crystal; symmetry; method; result
La3AuSiS7; P63; r²SCAN; "electron mass (in the ab plane) 1.6 m_e; electron mass (along c) 0.78 m_e"
C26H20B2Br2N4O4; P-1; r²SCAN+rVV10; electron mass (along a) 3.3 m_e
K3Cu3P2; R-3m; r²SCAN; "electron mass (in the ab plane) 0.38 m_e; electron mass (along c) 0.71 m_e"
Tl6Ge2O7; P-3; r²SCAN; "electron mass (in the ab plane) 0.33 m_e; electron mass (along c) 0.81 m_e"
Y2MoSiO8; I-4; r²SCAN; electron mass (in the ab plane) 2.3 m_e
Ba3SrRu2O9; P-3m1; r²SCAN; "electron mass (in the ab plane) 1.7 m_e; electron mass (along c) 5.5 m_e"
BaSe2; Cm; r²SCAN+rVV10; "electron mass (at 3° from [101]) 0.26 m_e; electron mass (along b) 1.1 m_e; electron mass (at 5° from [10−1]) 1.3 m_e"
GdCo3O6; C2/m; r²SCAN+U; "electron mass (at 4° from a) 1.1 m_e; electron mass (along b) 1.3 m_e; electron mass (at 4° from the normal to the ab plane) 1.7 m_e"